Calculations on free carriers (electrons) in Na2CdSnS4 (No. 82) with r2SCAN + SOC yield a thermopower S with 1e+18 carriers/cm³ at 900 K of -500 μV/K, a thermopower S with 1e+19 carriers/cm³ at 900 K of -304 μV/K and a thermopower S with 1e+20 carriers/cm³ at 900 K of -131 μV/K.
With DFT-LDA, we obtain for BiSbSe4 (No. 2) (remark: doubtful: it includes the strain energy of another functional's geometry) a ΔEf of -0.20 eV/atom.